Simulation summary

Within DFT (r2SCAN), PtCaO3 (space group Cmcm) (at 300 K) is found to have a median phonon group velocity (heat-carrying modes, κ_max direction) of 2.7 km s⁻¹ and a median lifetime of heat-carrying phonons along the direction of highest thermal conductivity of 13 ps.
MgSnTeO6 (space group P-31c) (at 600 K) was studied in DFT (r2SCAN), where its median v_g (heat carriers, lowest-κ direction) equals 2.0 km s⁻¹ and its median relaxation time τ of the heat carriers in the most thermally resistive direction equals 4.8 ps.
Mg2Rh3O8 (space group C2/m) (at 300 K) was studied in DFT (r2SCAN), where its median phonon group velocity (heat-carrying modes, κ_max direction) equals 2.7 km s⁻¹ and its median lifetime of heat-carrying phonons along the direction of highest thermal conductivity equals 9.4 ps.
Within DFT (r2SCAN), CrGaPt2O8 (space group Cmmm) (at 300 K) is found to have a median phonon group velocity (heat-carrying modes, κ_max direction) of 3.3 km s⁻¹ and a median lifetime of heat-carrying phonons along the direction of highest thermal conductivity of 19 ps.
Al2Ga2GeO8 (space group C2/m) (at 300 K) was studied in DFT (r2SCAN), where its median phonon group velocity (heat-carrying modes, κ_max direction) equals 3.4 km s⁻¹ and its median lifetime of heat-carrying phonons along the direction of highest thermal conductivity equals 8.3 ps.
Within r2SCAN+rVV10, Al2SrTe4 (space group I422) (at 600 K) is found to have a median phonon group velocity (heat-carrying modes, κ_max direction) of 1.5 km s⁻¹ and a median lifetime of heat-carrying phonons along the direction of highest thermal conductivity of 3.8 ps.
Ca2BN2Cl (space group Pnma) (at 300 K) was studied in DFT (r2SCAN), where its median phonon group velocity (heat-carrying modes, κ_max direction) equals 2.0 km s⁻¹ and its median lifetime of heat-carrying phonons along the direction of highest thermal conductivity equals 5.4 ps.
Sr2Sb2O5 (space group Pnma) (at 300 K) was studied in DFT (r2SCAN), where its median v_g (heat carriers, lowest-κ direction) equals 1.6 km s⁻¹ and its median relaxation time τ of the heat carriers in the most thermally resistive direction equals 16 ps.
Ag2GeTeO6 (space group P-31c) (at 300 K) was studied in DFT (r2SCAN), where its median phonon group velocity (heat-carrying modes, κ_max direction) equals 1.9 km s⁻¹ and its median lifetime of heat-carrying phonons along the direction of highest thermal conductivity equals 1.4 ps.
ZnMg2BN3 (space group P6_3/mmc) (at 300 K) was studied in DFT (r2SCAN), where its median phonon group velocity (heat-carrying modes, κ_max direction) equals 2.8 km s⁻¹ and its median lifetime of heat-carrying phonons along the direction of highest thermal conductivity equals 12 ps.
Within DFT (r2SCAN), indium(II) sulfide (InS) (space group Pnnm) (at 600 K) is found to have a median v_g (heat carriers, lowest-κ direction) of 1.3 km s⁻¹ and a median relaxation time τ of the heat carriers in the most thermally resistive direction of 19 ps.
Within DFT (r2SCAN), RhLiS2 (space group P-3m1) (at 600 K) is found to have a median v_g (heat carriers, lowest-κ direction) of 1.6 km s⁻¹ and a median relaxation time τ of the heat carriers in the most thermally resistive direction of 3.2 ps.
Within DFT (r2SCAN), Sc2Ba3O5S (space group P4/mmm) (at 600 K) is found to have a median v_g (heat carriers, lowest-κ direction) of 2.0 km s⁻¹ and a median relaxation time τ of the heat carriers in the most thermally resistive direction of 4.0 ps.
Within r2SCAN+U, WScO4 (space group Cmmm) (at 600 K) is found to have a median phonon group velocity (heat-carrying modes, κ_max direction) of 3.3 km s⁻¹ and a median lifetime of heat-carrying phonons along the direction of highest thermal conductivity of 3.0 ps.
AlLaBa2S5 (space group Cmc2_1) (at 300 K) was studied in r2SCAN+rVV10, where its median v_g (heat carriers, lowest-κ direction) equals 1.7 km s⁻¹ and its median relaxation time τ of the heat carriers in the most thermally resistive direction equals 22 ps.
Within DFT (r2SCAN), BaNaBO3 (space group C2/m) (at 300 K) is found to have a median group speed of heat-conducting phonon modes of 2.7 km s⁻¹ and a τ_median of heat-conducting phonons of 3.4 ps.
Within DFT (r2SCAN), In2Ca5P6 (space group Pbam) (at 300 K) is found to have a median phonon group velocity (heat-carrying modes, κ_max direction) of 2.0 km s⁻¹ and a median lifetime of heat-carrying phonons along the direction of highest thermal conductivity of 6.6 ps.
gold monofluoride (AuF) (space group P2_1/m) (at 600 K) was studied in r2SCAN+rVV10, where its median phonon group velocity (heat-carrying modes, κ_max direction) equals 2.0 km s⁻¹ and its median lifetime of heat-carrying phonons along the direction of highest thermal conductivity equals 4.8 ps.
Within r2SCAN+rVV10, ZrSeS (space group P2_1/m) (at 600 K) is found to have a median v_g (heat carriers, lowest-κ direction) of 1.6 km s⁻¹ and a median relaxation time τ of the heat carriers in the most thermally resistive direction of 28 ps.
Within DFT (r2SCAN), RbZr2(PO4)3 (space group R-3c) (at 300 K) is found to have a median group speed of heat-conducting phonon modes of 2.5 km s⁻¹.
UNa2Te2O10 (space group C2/m) (at 300 K) was studied in DFT (r2SCAN), where its median v_g (heat carriers, lowest-κ direction) equals 1.5 km s⁻¹ and its median relaxation time τ of the heat carriers in the most thermally resistive direction equals 6.1 ps.
dichromium pentoxide (Cr2O5) (space group Pmmn) (at 300 K) was studied in r2SCAN+U+rVV10, where its median phonon group velocity (heat-carrying modes, κ_max direction) equals 2.6 km s⁻¹ and its median lifetime of heat-carrying phonons along the direction of highest thermal conductivity equals 5.4 ps.
Within r2SCAN+rVV10, AuAgSe (space group P2_1) (at 300 K) is found to have a median phonon group velocity (heat-carrying modes, κ_max direction) of 0.91 km s⁻¹ and a median lifetime of heat-carrying phonons along the direction of highest thermal conductivity of 2.8 ps.
bismuth telluride iodide (BiTeI) (space group P3m1) (at 300 K) was studied in r2SCAN+rVV10, where its median phonon group velocity (heat-carrying modes, κ_max direction) equals 0.99 km s⁻¹ and its median lifetime of heat-carrying phonons along the direction of highest thermal conductivity equals 16 ps.
Within r2SCAN+rVV10, RhTe6Br3 (space group R-3c) (at 300 K) is found to have a median phonon group velocity (heat-carrying modes, κ_max direction) of 1.3 km s⁻¹ and a median lifetime of heat-carrying phonons along the direction of highest thermal conductivity of 7.0 ps.
verbeekite (palladium diselenide) (at 600 K) was studied in DFT (r2SCAN), where its median v_g (heat carriers, lowest-κ direction) equals 1.2 km s⁻¹ and its median relaxation time τ of the heat carriers in the most thermally resistive direction equals 10 ps.
Within r2SCAN+rVV10, Y2CBr2 (space group R-3m) (at 300 K) is found to have a median v_g (heat carriers, lowest-κ direction) of 1.6 km s⁻¹ and a median relaxation time τ of the heat carriers in the most thermally resistive direction of 54 ps.
Within r2SCAN+U, V2FeO6 (space group C2/m) (at 600 K) is found to have a median phonon group velocity (heat-carrying modes, κ_max direction) of 3.0 km s⁻¹ and a median lifetime of heat-carrying phonons along the direction of highest thermal conductivity of 0.38 ps.
Within r2SCAN+rVV10, Sr3BaSb2O (space group I4mm) (at 300 K) is found to have a median v_g (heat carriers, lowest-κ direction) of 1.7 km s⁻¹ and a median relaxation time τ of the heat carriers in the most thermally resistive direction of 28 ps.
PtMgTeO6 (space group P-31c) (at 300 K) was studied in DFT (r2SCAN), where its median phonon group velocity (heat-carrying modes, κ_max direction) equals 2.5 km s⁻¹ and its median lifetime of heat-carrying phonons along the direction of highest thermal conductivity equals 17 ps.
2H-chromium diselenide (at 600 K) was studied in r2SCAN+rVV10, where its median v_g (heat carriers, lowest-κ direction) equals 1.4 km s⁻¹ and its median relaxation time τ of the heat carriers in the most thermally resistive direction equals 45 ps.